Calculations on Rb2AlHF4 (P4/mmm) with DFT-r2SCAN yield a quadrupole coupling size (Al) of 5.77 MHz, a highest NQR line (Al) of 1.73 MHz, a field gradient Vzz (H) of 1.10 ×10²¹ V/m², a field gradient's asymmetry (H) of 0.00, a quadrupole coupling size (H) of 0.076 MHz and a highest NQR line (H) of 0.057 MHz. With r²SCAN+rVV10, we obtain for a (001)-oriented TaTe5 surface (Cmcm) (outermost layer Te, subsurface Te and TaTe) a surface energy of 0.24 J/m2.